Simulation summary

formula; symmetry; system; theory; remark; formation energy (EF = Eg/2) [eV]
beta-NaFeO2-type ZnGeN2; -; Ge_Zn defect, in equilibrium with the phases into which the crystal would decompose; r2SCAN with HSE06 band edges; -; 0.80
Tl3VSe4; I-43m; Si on V's site, in the growth that favours it most; r2SCAN+rVV10 with HSE06 band edges; further charges may be stable; 0.12
Na4HgP2; #166; Li_Hg defect, in the growth that favours it most; r2SCAN+rVV10 with HSE06 band edges; further charges may be stable; 0.90
SrCaSi; #62; Li_Ca defect, in the growth that favours it most; r2SCAN with HSE06 band edges; -; 0.39
La2O2Te; #139; La_i defect, in the growth that favours it most; r2SCAN with HSE06 band edges; further charges may be stable; 4.64
CsTbZnSe3; #63; Tb_Zn defect, in the growth that favours it most; r2SCAN+rVV10 with HSE06 band edges; further charges may be stable; 1.57
AgScP2S6; #163; H_i defect, in the growth that favours it most; r2SCAN+rVV10 with HSE06 band edges; -; 1.55
CuHg2GaS4; #82; F_S defect, in the growth that favours it most; r2SCAN with HSE06 band edges; further charges may be stable; 0.68
C11H10O3; #4; V_C defect, site 2a at 0.01 0.0 0.07, in equilibrium with the phases into which the crystal would decompose; r2SCAN+rVV10 with HSE06 band edges; Its formation energy is below zero at every Fermi level, so either the crystal takes up this defect in bulk, or a competing phase that would limit it isn't listed; -0.42
Sr2PO3N; Pnma; C on O's site, site 8d at 0.23 0.53 0.33, in the growth that favours it most; r2SCAN with HSE06 band edges; -; 3.38
ordered Ge0.5Si0.5S2; #82; V_Ge defect, in the growth that favours it most; r2SCAN with HSE06 band edges; further charges may be stable; 2.29
DyPSe3S; #2; Mg_Dy defect, in the growth that favours it most; r2SCAN+rVV10 with HSE06 band edges; further charges may be stable; 0.89
Mg3TeO6; #146; Te_Mg defect, site 3a at 0 0 0.21, in the growth that favours it most; r2SCAN with HSE06 band edges; further charges may be stable; 1.84
MgPd2PtO6; #65; H_i defect, in equilibrium with the phases into which the crystal would decompose; r2SCAN with HSE06 band edges; -; 1.19
Cu2ZnGeSe2S2; #31; H_i defect, in the growth that favours it most; r2SCAN with HSE06 band edges; -; 1.82
BaS2; C2/c; Ba vacancy, in the growth that favours it most; r2SCAN+rVV10 with HSE06 band edges; further charges may be stable; 1.81
Ca4Al2Si2O11; C2; B on Si's site, in the growth that favours it most; r2SCAN with HSE06 band edges; -; -0.44
celestine (SrSO4); Pnma; Tm on Sr's site, in the growth that favours it most; r2SCAN with HSE06 band edges; -; 1.33
CsCuS4; #19; O_S defect, site 4a at 0.18 0.9 0.1, in the growth that favours it most; r2SCAN+rVV10 with HSE06 band edges; further charges may be stable; 1.46
Ca2ScSbO6; #14; V_Sb defect, in the growth that favours it most; r2SCAN with HSE06 band edges; further charges may be stable; 5.29
KDyS2; #166; K_i defect, in the growth that favours it most; r2SCAN+rVV10 with HSE06 band edges; -; 1.03
double perovskite Ba2YSbO6; -; V_Y defect, in the growth that favours it most; r2SCAN with HSE06 band edges; -; -0.50
ordered Cd0.5Zn0.5S; #26; V_Zn defect, in the growth that favours it most; r2SCAN with HSE06 band edges; further charges may be stable; 1.73
ordered Mg0.125Cd0.875Te; #216; Mg_Cd defect, site 24g at 0.0 0.25 0.25, in the growth that favours it most; r2SCAN+rVV10 with HSE06 band edges; -; 0.00
Mg2SnGeN4; #31; Al_Ge defect, in equilibrium with the phases into which the crystal would decompose; r2SCAN with HSE06 band edges; further charges may be stable; 0.98
skippenite (Bi2TeSe2); R-3m; Se on Bi's site, in the growth that favours it most; r2SCAN+rVV10 with HSE06 band edges; -; 1.31
Ag2SiO3; P212121; Ag vacancy, site 4a at 0.02 0.09 0.28, in equilibrium with the phases into which the crystal would decompose; r2SCAN with HSE06 band edges; further charges may be stable; 0.75
ZrCuSiAs-type LaZnAsO; -; Nd_La defect, in the growth that favours it most; r2SCAN with HSE06 band edges; -; 0.02
KNaLaNbO5; #129; H_i defect, in the growth that favours it most; r2SCAN with HSE06 band edges; -; 0.60
Cu2BeSiTe4; #121; V_Cu defect, in the growth that favours it most; r2SCAN+rVV10 with HSE06 band edges; -; -0.03
AgCuZnSnSe4; I-4; Al on Zn's site, in the growth that favours it most; r2SCAN+rVV10 with HSE06 band edges; -; 0.25
GeSb4S7; P21/m; Te on Sb's site, site 2e at 0.42 0.25 0.88, in the growth that favours it most; r2SCAN+rVV10 with HSE06 band edges; -; 1.30